r2SCAN predicts that brannerite-type magnesium metavanadate (600 K) has a median heat-carrier MFP of 2.1 nm, a median speed of heat-carrying phonons of 3.4 km/s and a median phonon lifetime (heat-carrying modes) of 0.67 ps.
r2SCAN+rVV10 predicts that tetragonal AgFe2GaTe4 [I-42m, #121] (300 K) has a median heat-carrier MFP of 76 nm, a median speed of heat-carrying phonons of 1.6 km/s and a median phonon lifetime (heat-carrying modes) of 46 ps.
r2SCAN gives monoclinic MgTiSiO5 [Cc, #9] (600 K) a median heat-carrier MFP of 5.3 nm, a median speed of heat-carrying phonons of 3.8 km/s and a median phonon lifetime (heat-carrying modes) of 1.2 ps.
r2SCAN gives famatinite Cu3SbS4 [I-42m, #121] (300 K) a median heat-carrier MFP of 100 nm, a median speed of heat-carrying phonons of 2.4 km/s and a median phonon lifetime (heat-carrying modes) of 43 ps.